- YScNb<sub>2</sub>O<sub>8</sub> (space group P2): r2SCAN+D3(BJ) unit cell volume (Z = 1) 140.2 Å³
- Ca<sub>2</sub>AgSi<sub>2</sub> (space group C2/m): PBEsol unit cell volume 426.0 Å³, number of atoms in the cell 20, volume per atom 21.30 Å³
- SrYRu<sub>2</sub>Ge<sub>2</sub> (space group P4mm): r2SCAN unit cell volume 130.8 Å³, number of formula units Z 1
- Hf<sub>2</sub>ZrNb<sub>2</sub>N<sub>5</sub> (space group R-3m): PBE volume of the conventional unit cell (hexagonal axes) 342.1 Å³, number of atoms in the cell 30
- Tm<sub>2</sub>Cr<sub>15</sub>Co<sub>2</sub> (space group R-3m): PBE unit cell volume (hexagonal axes, 57 atoms) 756.4 Å³, volume per atom 13.27 Å³
- CsCuSe (space group Cmcm): PBEsol unit cell volume 423.0 Å³, number of atoms in the cell 12, volume per atom 35.25 Å³
- MnTiGeO5 (space group P-1): r2SCAN+U unit cell volume 374.4 Å³, number of formula units Z 4
- SrPbHf<sub>2</sub>O<sub>6</sub> (space group Imm2): r2SCAN unit cell volume 274.0 Å³, number of formula units Z 2
- rock-salt InN: PBE cell volume V (8 atoms) 104.4 Å³
- Cd<sub>2</sub>ZnO<sub>3</sub> (space group Cmc2<sub>1</sub>): HSE06 unit-cell volume (Z = 4) 351.8 Å³
- AlVO<sub>4</sub> (space group F-43m): r2SCAN-L cell volume V (Z = 4) 505.1 Å³
- V<sub>3</sub>Mo<sub>2</sub> (space group R-3m): r2SCAN cell volume V (hexagonal axes) 211.8 Å³, number of atoms in the cell 15, volume per atom 14.12 Å³
- CaPt2GeSi (space group P4/nmm): r2SCAN unit-cell volume (10 atoms) 180.7 Å³
- SrMgCuSi2 (space group I-4m2): r2SCAN unit cell volume 196.5 Å³, number of formula units Z 2, volume per atom 19.65 Å³
- Ir5Co3Al8 (space group Pmmm): SevenNet-l3i5 (machine-learned potential) unit cell volume (Z = 1) 206.0 Å³
- IrC<sub>3</sub>O<sub>3</sub>Cl (space group Pma2): rev-vdW-DF2 conventional cell volume (Z = 2) 279.2 Å³
- HfNi<sub>2</sub>Al<sub>5</sub> (space group I4/mmm): PET-OMat-S (machine-learned potential) volume of the conventional unit cell 232.9 Å³, number of atoms in the cell 16
- Sr2SnTiO6 (space group P4/mmm): LDA cell volume V 123.1 Å³, number of formula units Z 1
- Sc<sub>3</sub>InYN<sub>5</sub> (space group R3m): r2SCAN volume of the conventional unit cell (hexagonal axes, 30 atoms) 368.1 Å³, volume per atom 12.27 Å³
- Y2OsNiGe4 (space group Pm): HSE06 (remark: doubtful: this method may have relaxed the cell to another structure than the given one) volume of the unit cell (8 atoms) 148.3 Å³
- ZrSi<sub>5</sub>N<sub>8</sub> (space group I-4): PBE cell volume 300.2 Å³, number of formula units Z 2
- La<sub>4</sub>W<sub>6</sub>O<sub>23</sub>F (space group Pc): HSE06 cell volume 1044 Å³, number of atoms in the cell 68, volume per atom 15.36 Å³
- CuGaAl<sub>4</sub>Se<sub>8</sub> (space group P-42m): r2SCAN cell volume V (14 atoms) 333.8 Å³, volume per atom 23.84 Å³
- SnGe<sub>2</sub>O<sub>6</sub> (space group C222): rigid-ion Morse (force field) unit cell volume (Z = 2) 345.7 Å³